MgHgSe2 (Pmn21) by r2SCAN+rVV10 -> magnetic moment per atom 0.00 μ_B/atom
OsIr₃ (Pm-3m, #221) by r2SCAN+rVV10 -> magnetic moment per atom 0.00 μ_B/atom
Li2ZnSiSe4 (I-42m) by r2SCAN+rVV10 -> magnetic moment per atom 0.00 μ_B/atom
half-Heusler LiMgSb by DFT (r2SCAN) -> magnetic moment per atom 0.00 μ_B/atom
Na₂(CO₂)(C₂O₄) (C2/c, #15) by DFT (PBEsol) -> magnetic moment per atom 0.00 μ_B/atom
RbBa2AgHg2Se2S2F2 (C2/m) by DFT (r2SCAN) -> magnetic moment per atom 0.00 μ_B/atom
Ca₃La₂PuN₆ (C2/m, #12) by DFT (r2SCAN) -> magnetic moment per atom 0.00 μ_B/atom
RbVCl₅ (Imm2, #44) by r2SCAN+U+rVV10 -> magnetic moment per atom 0.14 μ_B/atom
SrFeCr₂O₈ (P-3m1, #164), +1% strain applied along the [11-20] axis by hybrid DFT (HSE06) -> magnetic moment per atom 0.33 μ_B/atom
Ca₂Y₃Te₄F₂ (P-3m1, #164) by r2SCAN+rVV10 -> magnetic moment per atom 0.00 μ_B/atom
Cu3SbTe4 (I-42m) by DFT (r2SCAN) -> magnetic moment per atom 0.00 μ_B/atom
Ca₂UN₃ (Immm, #71) by DFT (r2SCAN) -> magnetic moment per atom 0.00 μ_B/atom
GaNi6Si (P4/mmm) by DFT (r2SCAN) -> magnetic moment per atom 0.15 μ_B/atom
SrCdCo₂F₈ (Cmmm, #65) by r2SCAN+U -> magnetic moment per atom 0.00 μ_B/atom
ScHf(CN₂)₂N (P-1, #2) by HSE06+D3 -> magnetic moment per atom 0.00 μ_B/atom
Ge2WO5 (Cc) by DFT (r2SCAN) -> magnetic moment per atom 0.00 μ_B/atom
Cu₂BeSiTeSe₃ (Pc, #7) by HSEsol -> magnetic moment per atom 0.00 μ_B/atom
MnSi3P3 (P21) by DFT (r2SCAN) -> magnetic moment per atom 0.29 μ_B/atom
CePdZn (Pnma, #62) by DFT (r2SCAN) -> magnetic moment per atom 0.39 μ_B/atom
Mn₂Fe₃Ga₃ (Pmmm, #47) by DFT (r2SCAN) -> magnetic moment per atom 1.69 μ_B/atom
ordered Ge₀.₅Si₀.₅O₂ (C222₁, #20) by DFT (r2SCAN) -> magnetic moment per atom 0.00 μ_B/atom
Y₂FeCo₂ (Immm, #71) by DFT (r2SCAN) -> magnetic moment per atom 0.00 μ_B/atom
FeCl₃ (P312, #149) by r2SCAN+U+rVV10 -> magnetic moment per atom 0.00 μ_B/atom
rutile-type RuO₂ by HSEsol (remark: in its own antiferromagnetic order) -> magnetic moment per atom 0.00 μ_B/atom